Calculated properties

With G0W0 from r2SCAN, we obtain for O8 Se1 Te3 (space group P-1) a calculated lowest direct QP bandgap (G0W0, before subtracting the exciton binding energy) of 4.59 eV.
Calculations on Sb1 Sc5 Te5 (space group C2/m) with r2SCAN+rVV10 yield an imaginary dielectric function ε$_{2}$ (interband only) at 3 eV of 9.9 and an imaginary dielectric function ε$_{2}$ (interband only) at 5 eV of 7.2.